According to r2SCAN+rVV10, the Sn (100)/PbWO₄ (101) interface (remark: this method failed a lab check: a work of adhesion's change between two substrates) has a work of separation of 0.390 J/m^2, a work of adhesion Wad (at most 2γ_metal) of 0.393 J/m^2 and a wetting angle θ of 110 °. According to r2SCAN+rVV10, the Au (111) (Fm-3m)/Ba₂TiO₄ (10-1) (P2₁/c) interface (remark: this method failed a lab check: work of separation) has a work of separation of 0.871 J/m^2. According to r2SCAN+rVV10, the TiSe₂ (0001) (P-3m1)/RhTe (10-11) (P6₃/mmc) interface has a work of separation of 0.396 J/m^2, a smallest cross-interface atomic separation of 2.46 Å and a contact potential difference of 0.772 eV. According to r2SCAN+rVV10, Fm-3m NaCl(100) on C2/c Ta2O5(110) has a work of separation of 0.582 J/m^2, a smallest cross-interface atomic separation of 2.33 Å and an interface dipole (ID) of -0.829 eV. According to r2SCAN+rVV10, the Pd₃S (001) (Cmcm)/VN (100) (Fm-3m) interface has a work of separation of 1.59 J/m^2 and a smallest cross-interface atomic separation of 2.01 Å. At the r2SCAN+rVV10 level, the TaP (103) (I4₁md)/Y₂Si₂O₇ (110) (C2/m) interface (remark: this method failed a lab check: work of separation) shows a work of separation of 0.79 J/m^2. According to r2SCAN+rVV10, the Ag (001)/CeO₂ (111) interface (remark: this method failed a lab check: a work of adhesion's change between two substrates) has a work of separation of 0.94 J/m^2, a work of adhesion Wad (at most 2γ_metal) of 0.94 J/m^2 and a wetting angle θ of 106 °. At the r2SCAN+rVV10 level, the NdB₆ (111) (Pm-3m)/MoN (11-20) (P6₃mc) interface shows a work of separation of 2.77 J/m^2, a smallest cross-interface atomic separation of 1.52 Å and a contact potential difference of 0.06 eV. At the r2SCAN+rVV10 level, the GeO₂ (10-10) (P3₁21)/HfO₂ (011) (Pbca) interface shows a work of separation of 2.66 J/m^2, a smallest cross-interface atomic separation of 1.75 Å and an interface dipole (ID) of 2.84 eV. At the r2SCAN+rVV10 level, the Mo₂GaC (0001) (P6₃/mmc)/Bi₂In₄S₉ (001) (P2₁/m) interface (remark: this method failed a lab check: work of separation) shows a work of separation of 3.01 J/m^2. According to r2SCAN+rVV10, the AlInAs₂ (100) (P-4m2) [zincblende (110)]/MgSiAs₂ (101) (I-42d) interface has a work of separation of 0.95 J/m^2, a smallest cross-interface atomic separation of 2.38 Å and an interface dipole (ID) of 0.09 eV. According to r2SCAN+rVV10, the YSi₂ (10-10) (P6/mmm)/Ni₃S₂ (10-11) (R32) interface, fit 2 has a work of separation of 1.52 J/m^2, a smallest cross-interface atomic separation of 2.22 Å and a contact potential difference of -0.142 eV. According to r2SCAN+rVV10, the Al₂O₃ (01-12) (R-3c)/CaSO₄ (010) (Cmcm) interface has a work of separation of 1.17 J/m^2, a smallest cross-interface atomic separation of 1.90 Å and an interface dipole (ID) of 0.22 eV. According to r2SCAN+rVV10, the HfO₂ (010) (Pbca)/SrO (100) (Fm-3m) interface has a work of separation of 1.57 J/m^2, a smallest cross-interface atomic separation of 2.01 Å and an interface dipole (ID) of 3.36 eV. According to r2SCAN+rVV10, the RuAl (100) (Pm-3m)/Cu₃VSe₄ (100) (P-43m) interface (remark: this method failed a lab check: work of separation) has a work of separation of 2.40 J/m^2. At the r2SCAN+rVV10 level, the PdSe (001) (P4₂/mbc)/LaCuO₂ (01-12) (R-3m) interface shows a work of separation of 0.80 J/m^2, a smallest cross-interface atomic separation of 2.04 Å and an interface dipole (ID) of 1.46 eV. According to r2SCAN+rVV10, the Y₅Si₃ (10-10) (P6₃/mcm)/CuAl (11-2) (C2/m) interface has a work of separation of 2.85 J/m^2, a smallest cross-interface atomic separation of 2.40 Å and a contact potential difference of -1.39 eV. At the r2SCAN+rVV10 level, bilayer hexagonal boron nitride (remark: this method failed a lab check: work of separation) shows a work of separation of 0.307 J/m^2. According to r2SCAN+rVV10, the Au (111)/Si₂N₂O (010) interface (remark: this method failed its lab check) has a work of separation of 1.18 J/m^2, a work of adhesion Wad (at most 2γ_metal) of 1.18 J/m^2 and a wetting angle θ of 92 °. At the r2SCAN+rVV10 level, the In (101)/Sn-terminated CaSnO₃ (010) interface (remark: this method failed its lab check) shows a work of separation of 1.19 J/m^2, a work of adhesion Wad (at most 2γ_metal) of 1.03 J/m^2 and a wetting angle θ of 0 °. At the r2SCAN+rVV10 level, R-3m Cs2O(0001) on P2/c ScTaO4(010) shows a work of separation of 0.354 J/m^2, a smallest cross-interface atomic separation of 3.27 Å and an interface dipole (ID) of -1.18 eV. According to r2SCAN+rVV10, the CoCr₂O₄ (110) (Fd-3m)/Sr₂Ta₂O₇ (010) (Cmcm) interface has a work of separation of 1.26 J/m^2, a smallest cross-interface atomic separation of 2.02 Å and an interface dipole (ID) of 1.34 eV. According to r2SCAN+rVV10, the CaAg (001) (Cmcm)/Co₂FeGa (110) (Fm-3m) interface has a work of separation of 2.20 J/m^2, a smallest cross-interface atomic separation of 2.69 Å and a contact potential difference of -1.55 eV. At the r2SCAN+rVV10 level, Pm-3m HfRu(100) on Pm-3m Po(100) shows a work of separation of 2.69 J/m^2, a smallest cross-interface atomic separation of 3.14 Å and a contact potential difference of -0.35 eV. According to r2SCAN+rVV10, the Ta₂B (001) (I4/mcm)/WC (10-10) (P-6m2) interface has a work of separation of 5.94 J/m^2, a smallest cross-interface atomic separation of 1.67 Å and a contact potential difference of -0.231 eV. At the r2SCAN+rVV10 level, P-6m2 WC(10-11) on Pnma GeS(100) (remark: this method failed a lab check: work of separation) shows a work of separation of 2.11 J/m^2. At the r2SCAN+rVV10 level, the Al₂O₃ (100) (C2/m)/ZnTe (110) (F-43m) interface shows a work of separation of 0.211 J/m^2, a smallest cross-interface atomic separation of 3.23 Å and an interface dipole (ID) of 0.0954 eV. At the r2SCAN+rVV10 level, the Ni₃Si (110) (Pm-3m)/MgO (100) (Fm-3m) interface (remark: this method failed a lab check: work of separation) shows a work of separation of 1.58 J/m^2. At the r2SCAN+rVV10 level, I41/a CaWO4(001) on Fm-3m CaTe(100) shows a work of separation of 0.450 J/m^2, a smallest cross-interface atomic separation of 2.38 Å and an interface dipole (ID) of -0.202 eV. According to r2SCAN+rVV10, the CdSe (110) (F-43m)/Sr₂SnS₄ (100) (Ama2) interface has a work of separation of 0.70 J/m^2, a smallest cross-interface atomic separation of 2.61 Å and an interface dipole (ID) of 1.42 eV. According to r2SCAN+rVV10, the ScPtSb (110) (F-43m)/ScNiSb (110) (F-43m) interface has a work of separation of 3.27 J/m^2, a smallest cross-interface atomic separation of 2.61 Å and an interface dipole (ID) of 0.32 eV. According to r2SCAN+rVV10, the In (101) (I4/mmm)/WN (0001) (P-6m2) interface has a work of separation of 3.21 J/m^2, a smallest cross-interface atomic separation of 2.71 Å and a contact potential difference of -1.30 eV.